FrAsTeO6 (P312, trigonal); DFT-r2SCAN; CBM effective mass 0.49 mₑ
Zr2MoCN (C2, monoclinic); DFT-PBEsol; E_f -0.93 eV atom⁻¹
intermetallic EuNiAl9 (P63/mmc, hexagonal), 151Eu Mössbauer effect; DFT-r2SCAN; Eu IS vs. EuF3 -9.3 mm/s; nuclear quadrupole coupling constant of europium -5.61 mm/s; zz component of the Eu electric-field-gradient tensor in its principal axis system -4.47 ×10²¹ V/m²; Eu quadrupolar asymmetry parameter η_Q 0.00
Sb2SiTe4 (R-3m, rhombohedral), C_i; a hydrogen-like model (on r²SCAN+rVV10's band mass) (remark: a hydrogen-like estimate); E_A − E_V 0.00 eV; deepest defect energy level (above the VBM or below the CBM, whichever is closer) 0.00 eV
HfS (P63mc); r²SCAN+rVV10 (remark: doubtful: the gap is so narrow that the bands may be crossed or inverted); calculated band gap 0.13 eV
indium antimonate (P21/c, monoclinic); GAM (remark: doubtful); relative permittivity ε_r (electronic contribution, averaged over directions) 4.337; long-wavelength refractive index n_∞ averaged over polarisation directions 2.083
lithium scandium gallium sulfide Li4Sc3GaS8 (R-3m, rhombohedral); r²SCAN shifted to the HSE06 gap; long-wavelength refractive index 2.53; optical permittivity ε_opt 6.42; refractive index n (λ = 589 nm) 2.70; long-wavelength Δn 0.181; birefringence value (Δn) at λ = 589 nm 0.231; direct absorption edge (α = 1 μm⁻¹) 1.77 eV
potassium tetrathiophosphate (I-43m, cubic); HSE06+BSE; lowest direct exciton binding energy 1.007 eV; refractive index at 589 nm including excitonic effects 2.084
cadmium thioindate (I-42m, tetragonal); DFT-r2SCAN; calculated E_g (direct) 1.798 eV [lab value: CdIn2S4 (spinel, Fd-3m): smallest direct gap = 2.62 eV (300 K, allowed transition, optical)]
8H-zinc monosulfide (P63mc, hexagonal), +0.8% (11-20) biaxial strain; DFT-r2SCAN; lattice parameter a 3.827 angstrom; unit-cell edge length c 25.11 angstrom; calculated density 4.094 g cm⁻³; average nearest-neighbour interatomic distance 2.339 angstrom; minimum first-shell coordination distance d_min of Zn 2.338 angstrom; longest Zn–X distance (X = first-shell neighbor) 2.349 angstrom [lab value: unstrained ZnS (8H, P63mc): a = 3.82, c = 24.96 Å; unstrained ZnS (α (hexagonal), P63mc): density = 4.09 g/cm³ (theoretical density)]
Mg2HfZn9 (R-3m); DFT-r2SCAN; magnitude of the Hf quadrupole coupling constant 700 MHz; maximum hafnium nuclear quadrupole resonance (NQR) frequency 150 MHz
palladium silicide PdSi2 (Cmce, orthorhombic); DFT-r2SCAN; imaginary part of the interband dielectric function at 3 eV 22; imaginary part of the interband dielectric function at 5 eV 9.8
KPbAsCl6 (P312, trigonal); r²SCAN+rVV10; mean K Bader volume 21.8 Å³; mean Pb Bader volume 24.6 Å³; mean As Bader volume 14.0 Å³; mean Cl Bader volume 34.2 Å³
MoSi2(001) [I4/mmm] deposited on ZnGa2Se4(001) [I-4]; r²SCAN+rVV10 (remark: this method failed a lab check: work of separation); interfacial work of separation 1.51 J/m^2
skutterudite CeOs4P12; revPBE; incompressibility 170 GPa [lab value: bulk modulus = 150 GPa (filled skutterudite, LaFe4P12 type, x-ray diffraction)]
Ba3SbAs (P21/c, monoclinic); r²SCAN+rVV10; modulus of rigidity (G) 13.3 GPa; modulus of elasticity in tension 34.4 GPa; Poisson's ratio 0.29; calculated density 4.96 g cm⁻³; B 25.9 GPa; A^U 1.4
AISe (R-3m, rhombohedral); DFT-PBEsol; shear modulus (VRH average) 19.06 GPa; polycrystalline Young's modulus (Hill) 52.68 GPa; elastic modulus C11 112.7 GPa; elastic modulus C12 55.65 GPa; elastic modulus C13 58.59 GPa; elastic modulus C33 99.22 GPa
GaOCl (Pbca), (001) surface; DFT-r2SCAN; surface ionization potential (IP) 8.40 eV
magnesium rhodium silicide MgRh2Si (P4/mmm, tetragonal); DFT-r2SCAN; incompressibility 155 GPa
KTa0.75Sb0.25O3/LaAl0.5Sc0.5O3 grown on KTa0.75Sb0.25O3(001); a dielectric-dependent hybrid + SOC; valence band discontinuity ΔE_v (positive if higher in KTa0.75Sb0.25O3) -0.342 eV; calculated E_g(KTa0.75Sb0.25O3) 4.124 eV; calculated E_g(LaAl0.5Sc0.5O3) 6.241 eV
radium neptunium oxide RaNpO3 (Imma, orthorhombic); r²SCAN+U; energy above hull (E_hull) 0.0 meV atom⁻¹; calculated density 9.59 g cm⁻³
C6H4BrN3O4 (P21/c, monoclinic); r²SCAN+rVV10; E_f -0.12 eV atom⁻¹
(10-13) Cu5Be10Co3Ga2O10 surface (P3m1, trigonal); DFT-r2SCAN; surface energy per unit area 1.61 J/m^2
intermetallic Sc6Ru7Al16 (Fm-3m, cubic); DFT-r2SCAN; calculated band gap 0.00 eV